Computed values

r2SCAN run on SrCaFeTaO6 (P21), (11-2) surface finished: surface energy = 1.33 J/m2
r2SCAN run on EuV₂Al₂₀ (Fd3̄m) finished: nearest neighbours (V–Al) = 2.56 Å, nearest neighbours (Al–Al) = 2.68 Å, nearest neighbours (Eu–Al) = 3.12 Å
r2SCAN run on ScMoGaGe₃ (C2) finished: magnetic moment = 0.00 μB/atom
r2SCAN run on NdPdGe₂ (Cmcm) finished: resistivity at 300 K (a) = 24 μΩ cm, resistivity at 300 K (b) = 58 μΩ cm, resistivity at 300 K (c) = 26 μΩ cm
r2SCAN run on Sc2Hf6Zr (C2/m) finished: colour CIELAB (L*) = 78, colour CIELAB (a*) = 0.00, colour CIELAB (b*) = 3, colour CIELAB (C*) = 3
PET-OMat-S (machine-learned potential) run on TaZr₂C₃ (P4/nmm) finished: volume = 12.4 Å³/atom
r2SCAN run on NbSiP (P4/nmm) finished: elastic constant (C11) = 333 GPa, elastic constant (C12) = 87.2 GPa, elastic constant (C13) = 83.9 GPa, elastic constant (C33) = 397 GPa, elastic constant (C44) = 52.6 GPa, elastic constant (C66) = 155 GPa
r²SCAN+rVV10 run on Ba₂Zn₂Sb₂O (P6₃/mmc) finished: elastic constant (C11) = 101 GPa, elastic constant (C12) = 39.0 GPa, elastic constant (C13) = 28.7 GPa, elastic constant (C33) = 82.2 GPa, elastic constant (C44) = 41.1 GPa
BEEF-vdW run on covellite CuS (P6₃/mmc) finished: formation energy = -0.20 eV/atom [expt.: formation enthalpy = -53.1 kJ/mol (covellite, 298.15 K)]
r2SCAN run on Hf3N2 (C2/m) finished: magnetic moment = 0.00 μB/atom
r2SCAN run on Ca₅Si₂Sb (I4/mcm) finished: log moment slope with log volume = -0.15, hydrostatic bulk modulus = 43.2 GPa
r2SCAN run on NiCu₂Al₃ (Cmmm) finished: permittivity at 633 nm (ε1) = -3.2, permittivity at 633 nm (ε2) = 31
r²SCAN+rVV10 run on MoO₂(TeO₃) (P2₁/c) finished: electrons per atom (filled shells, Mo 4d) = 3.4, band centre from the valence band top (filled shells, Mo 4d) = -4.19 eV, electrons per atom (filled shells, Te 5s) = 1.4, band centre from the valence band top (filled shells, Te 5s) = -7.81 eV, electrons per atom (filled shells, Te 5p) = 1.7, band centre from the valence band top (filled shells, Te 5p) = -4.54 eV
r²SCAN+SOC run on ordered LaGa₀.₈Al₀.₂(101) slab (P4/mmm), thickness t = 10.9 Å (remark: doubtful: it includes the strain energy of another functional's geometry) finished: surface energy = 1.12 J/m2
WC run on Nb₂BGe (P6₃/mmc) (remark: doubtful) finished: density of states within about 0.4 eV of the Fermi level = 0.471 states/eV per atom
r2SCAN run on TaCo₄Ga₃ (I4/mmm) finished: shear modulus = 98 GPa, Young's modulus = 252 GPa
r2SCAN run on ScO₂ (C2/m) finished: volume = 10.5 Å³/atom
HSE06 run on FeNbF₆ (P1̄) finished: electronic permittivity = 2.39, refractive index = 1.55, birefringence = 0.037, reflectance below the gap = 0.046, electronic polarisability = 8.62 Å³ per formula unit
r²SCAN+rVV10 run on HfZn₂Ga(110) slab (P4/mmm) finished: work function = 4.20 eV
LDA (VWN) run on ZrCu₂In, (110) surface slab, ca. 9 Å thick, outermost copper exchanged for gold finished: calculated band gap = 0.00 eV
r²SCAN+rVV10 run on amorphous Si–Ti–La–Sr–O (17.7 at.% Si, 8.8 at.% Ti, 5.7 at.% La, 3.2 at.% Sr and 64.7 at.% O) (remark: a learned potential made the glass; this method failed its lab check; its conductivities tend to be low) finished: Allen-Feldman thermal conductivity (100 K) = 0.387 W/(m K), Allen-Feldman thermal conductivity (150 K) = 0.521 W/(m K), Allen-Feldman thermal conductivity (200 K) = 0.614 W/(m K), Allen-Feldman thermal conductivity (250 K) = 0.681 W/(m K), Allen-Feldman thermal conductivity (400 K) = 0.798 W/(m K), Allen-Feldman thermal conductivity (500 K) = 0.840 W/(m K)
r²SCAN+rVV10 run on alpha-BeCl₂, at 300 kelvin finished: frequency below which heat is carried (50%) = 106 cm-1, frequency below which heat is carried (90%) = 237 cm-1
r2SCAN run on NiNb₃S₆(101̄1) slab (P6₃22), top layer S, then Nb, S, S, Nb, S, S, Nb, S and Ni finished: work function = 4.60 eV
r2SCAN run on SrNiRhP₂ (I4̄m2) finished: interband ε2 (3 eV) = 7.7, interband ε2 (5 eV) = 6.1